layered LiFe(SO4)(OH); r2SCAN+U; unit cell volume (Z = 4): 366.8 Å³
Mg2Cd3ZnO6 [C2]; SevenNet-l3i5 (machine-learned potential); unit cell volume: 425.3 Å³; number of formula units Z: 2; volume per atom: 17.72 Å³
Pd(IO3)2 [Pbca]; rVV10; unit cell volume: 536.8 Å³; number of formula units Z: 4; volume per atom: 14.91 Å³
potassium nickel manganese chloride (K2NiMnCl6) [P2_1/c]; r2SCAN+U+rVV10; unit cell volume: 460.4 Å³; number of atoms in the cell: 20
ZnAlSbSe [Pmm2]; r2SCAN+rVV10; unit cell volume: 103.0 Å³; number of atoms in the cell: 4; volume per atom: 25.75 Å³
In4Te3 [R-3m]; vdW-DF-cx; cell volume (hexagonal axes, Z = 3): 626.6 Å³; volume per atom: 29.84 Å³
barium hafnium tin oxide (Ba3HfSn2O9) [P4/mmm]; PET-OMat-S (machine-learned potential); unit-cell volume (Z = 1): 221.1 Å³
thorium iridium germanide (ThIr2Ge2) [P4/nmm]; r2SCAN; volume of the conventional unit cell (Z = 2): 183.5 Å³; volume per atom: 18.35 Å³
MnNb2O6 [Pbcn]; BLYP; conventional cell volume (Z = 4): 443.2 Å³; volume per atom: 12.31 Å³
zirconium cobalt arsenide (Zr2CoAs4) [P-4m2]; HSE12s+SOC; volume of the conventional unit cell: 123.1 Å³; number of atoms in the cell: 7; volume per atom: 17.59 Å³
MgGeSn2O6 [R3]; PBE; unit cell volume (hexagonal axes): 379.0 Å³; number of formula units Z: 3
Li(H2SeO3)(HSeO3) [Pc]; HSE06; volume of the conventional unit cell: 277.0 Å³; number of atoms in the cell: 24; volume per atom: 11.54 Å³
TiNbC [R3m]; PBE; volume of the unit cell (hexagonal axes, Z = 3): 123.3 Å³; volume per atom: 13.70 Å³
CdZnS2 [P3m1]; PET-OMat-S+D3(BJ) (machine-learned potential); unit cell volume: 88.92 Å³; number of atoms in the cell: 4
Sr2Mn2OSe2F2 [I4/mmm]; r2SCAN; unit cell volume (Z = 2): 323.5 Å³
intermetallic Ca3Sn5 [Cmcm]; PBEsol; unit cell volume: 868.3 Å³; number of formula units Z: 4; volume per atom: 27.14 Å³
intermetallic AuAg2In [Fm-3m]; MACE-MPA-0 (machine-learned potential); volume of the unit cell (Z = 4): 303.7 Å³
calcium magnesium manganese oxide (CaMgMn2O4) [Pc]; r2SCAN; volume of the conventional unit cell (16 atoms): 217.3 Å³
copper cobalt tin sulfide (CuCoSnS4) [Imma]; r2SCAN; volume of the unit cell (28 atoms): 499.0 Å³
intermetallic Cu2MnGa [Fm-3m]; r2SCAN; unit cell volume: 206.9 Å³; number of atoms in the cell: 16
lanthanum cobalt nickel arsenide (LaCoNiAs2) [P4/nmm]; r2SCAN; cell volume V (Z = 2): 167.6 Å³
barium lanthanum bismuth oxide (Ba2LaBiO6) [Fm-3m]; r2SCAN; volume of the conventional unit cell (40 atoms): 691.4 Å³
intermetallic TiCuSn2 [P4/nmm]; r2SCAN; cell volume V: 149.0 Å³; number of atoms in the cell: 8; volume per atom: 18.63 Å³
lead mercury selenide (Pb5HgSe6) [C2/m]; PBEsol; conventional cell volume: 660.1 Å³; number of formula units Z: 2; volume per atom: 27.50 Å³